## delafossite AlCuO2 (R-3m, No. 166)
r²SCAN results
one-dimensional root-mean-square displacement of oxygen at 0 K: 4.7 pm
one-dimensional root-mean-square displacement of oxygen at room temperature: 6.2 pm
one-dimensional root-mean-square displacement of aluminum at 0 K: 4.1 pm
one-dimensional root-mean-square displacement of aluminum at room temperature: 5.8 pm
one-dimensional root-mean-square displacement of copper at 0 K: 4.5 pm
one-dimensional root-mean-square displacement of copper at room temperature: 8.8 pm